First-principles data

## BaMn3(P2O7)2 (P21/c)
r²SCAN+U results
remark: the magnetic order is undecided
largest atomic moment: 4.29 μB
magnetisation: 0.21 T
lead of parallel spins over the best other order: -3 meV per magnetic atom

## RbSc<sub>4</sub>FeIrTe<sub>2</sub> (No. 123)
r2SCAN results
largest atomic moment: 2.01 μB
magnetisation: 0.05 T
size of the spin polarisation at Fermi level: 6 %
lead of parallel spins over the best other order: 8 meV per magnetic atom

## NbCrPt<sub>5</sub> (No. 12)
r2SCAN results
largest atomic moment: 3.13 μB
magnetisation: 0.00 T
size of the spin polarisation at Fermi level: 0.00 %
lead of parallel spins over the best other order: -147 meV per magnetic atom

## BiRuO<sub>3</sub>F (No. 9)
r2SCAN results
largest atomic moment: 1.04 μB
magnetisation: 0.00 T
lead of parallel spins over the best other order: -7 meV per magnetic atom

## BaLa<sub>3</sub>O<sub>3</sub> (No. 6)
r2SCAN results
largest atomic moment: 0.27 μB
magnetisation: 0.01 T
size of the spin polarisation at Fermi level: 11 %

## Fe<sub>5</sub>S<sub>8</sub> (No. 212)
r²SCAN+rVV10 results
largest atomic moment: 3.38 μB
magnetisation: 0.23 T
size of the spin polarisation at Fermi level: 35 %
lead of parallel spins over the best other order: -287 meV per magnetic atom

## Mo<sub>2</sub>CoNiPt<sub>3</sub> (No. 11)
r2SCAN results
remark: the magnetic order is undecided
largest atomic moment: 2.04 μB
magnetisation: 0.00 T
size of the spin polarisation at Fermi level: 0.00 %
lead of parallel spins over the best other order: -3 meV per magnetic atom

## TiCo<sub>2</sub>Be (No. 123)
r2SCAN results
largest atomic moment: 0.96 μB
magnetisation: 0.00 T
size of the spin polarisation at Fermi level: 0.00 %
lead of parallel spins over the best other order: -57 meV per magnetic atom

## K<sub>3</sub>GdI<sub>6</sub> (No. 5)
r²SCAN+rVV10 results
remark: the magnetic order is undecided
largest atomic moment: 7.00 μB
magnetisation: 0.18 T
lead of parallel spins over the best other order: 0.0 meV per magnetic atom

## LuYCo<sub>4</sub> (No. 164)
r2SCAN results
largest atomic moment: 1.70 μB
magnetisation: 0.65 T
size of the spin polarisation at Fermi level: 39 %
lead of parallel spins over the best other order: 53 meV per magnetic atom

## BaLa5Ir3 (Pnma)
r2SCAN results
remark: the magnetic order is undecided
largest atomic moment: 0.17 μB
magnetisation: 0.00 T
size of the spin polarisation at Fermi level: 0.00 %
lead of parallel spins over the best other order: -2 meV per magnetic atom

## Ag<sub>2</sub>CrSi (No. 129)
r2SCAN results
remark: the magnetic order is undecided
largest atomic moment: 3.29 μB
magnetisation: 0.09 T
size of the spin polarisation at Fermi level: 12 %